Computed values

According to vdW-DF, BaSrFe2O6 [P4/mmm] (shear strain of +6.75% between the [001] and [100] directions) (remark: doubtful) has a degree of spin polarisation around EF of -24.67 %.
At the GGA-PBEsol level, iron at the rhodium position (FeRh) in RhCu2 [P-3m1] (1 out of 9) (remark: doubtful) shows a degree of spin polarisation around EF of -6.82 % and a total magnetization of the cell of 3.239 μ_B.